DFT results

| Crystal | Symmetry | Functional | Volume of the unit cell [Å³] | Number of formula units Z |
|---|---|---|---|---|
| FeCo₂PdN | P4/mmm, tetragonal | DFT-r2SCAN | 55.35 | 1 |